[r²SCAN+rVV10] trigonal Bi2 Te1 Y3 [P-3m1]: theoretical band gap = 0.00 eV
[r²SCAN+rVV10] LiTl(110) [Pm-3m] grown on Ag2GeO3(001) [P2_12_12_1] (remark: this method failed a lab check: work of separation): work of separation = 2.07 J/m²